First-principles data

Q: What does MACE-MPA-0 (machine-learned potential) give for cubic PbSrInSbO6 (F-43m, #216)?
A: The volume of the conventional unit cell is 565.6 Å³ and the number of formula units Z is 4.

Task: estimate the HSE06 result for orthorhombic Mg3Hf3NiPd5 (Cmm2, #35).
Answer: unit cell volume (Z = 2) 413.7 Å³ and volume per atom 17.24 Å³

Q: What does PBEsol give for Na2PtP (Cmcm)?
A: The unit cell volume is 318.9 Å³ and the number of atoms in the cell is 16.

Q: What does r2SCAN+U give for γ-Ca2SiO4 (Pnma)?
A: The volume of the conventional unit cell is 383.9 Å³ and the number of formula units Z is 4.

Task: estimate the r2SCAN result for orthorhombic Cs2MnAs2 (Ibam, #72).
Answer: cell volume 733.6 Å³ and number of formula units Z 4

Task: estimate the TPSS result for monoclinic Sb2Si2O7 (C2/m, #12).
Answer: cell volume 297.3 Å³ and number of formula units Z 2

Q: What does SCAN give for cubic Li3Na (Fm-3m, #225)?
A: The unit cell volume is 401.8 Å³ and the number of formula units Z is 4.

Q: What does r2SCAN+rVV10 give for cubic MnS2 (Fd-3m, #227)?
A: The conventional cell volume is 872.2 Å³ and the number of atoms in the cell is 48.